Simulation summary

compound; symmetry; method; result
Ti6TaIr5; Cmmm; r²SCAN; "unit-cell volume 362.4 Å³; number of atoms in the cell 24"
Na2AuBi2; C2/m; r²SCAN; "volume of the conventional unit cell 566.2 Å³; number of atoms in the cell 20"
Al2InGaTe3Se; Immm; r²SCAN; cell volume V (16 atoms) 404.0 Å³
LiC5H3O2N4·2H2O; P1; r2SCAN+rVV10; "volume of the unit cell 186.7 Å³; number of atoms in the cell 21"
NiPdCuSn; F-43m; r²SCAN; unit cell volume (Z = 4) 229.1 Å³
Mn2O(PO4); C2/c; r2SCAN+U; unit cell volume (32 atoms) 369.6 Å³
MoP2; Cmc21; MACE-MPA-0 (machine-learned potential); unit cell volume (12 atoms) 172.2 Å³
MgTaSn; P4/nmm; r²SCAN; "volume of the unit cell 126.1 Å³; number of atoms in the cell 6"
ZnZrH6; R-3m; PET-MAD-S 1.6 (machine-learned potential); unit cell volume (hexagonal axes, Z = 3) 161.1 Å³
In2Ga3PAs4; R3m; HSE; "volume of the unit cell (hexagonal axes) 737.5 Å³; number of formula units Z 3; volume per atom 24.58 Å³"
V2Se5; Pmmn; rVV10; "conventional cell volume 405.4 Å³; number of atoms in the cell 14; volume per atom 28.95 Å³"
8H hexagonal perovskite LiBa4Ta3O12; -; RPBE; unit cell volume (40 atoms) 588.0 Å³
Hg7Se5Te2; R-3m; PET-MAD-S 1.6 (machine-learned potential); "conventional cell volume (hexagonal axes) 1056 Å³; number of formula units Z 3"
SiBiTe3; R-3; r2SCAN+D3(BJ); "unit-cell volume (hexagonal axes) 1006 Å³; number of atoms in the cell 30"
AgAuCuSbTe4; P222; GGA-PBEsol; cell volume (8 atoms) 205.8 Å³
Sc5S7; C2/m; r²SCAN; "volume of the unit cell 463.0 Å³; number of atoms in the cell 24"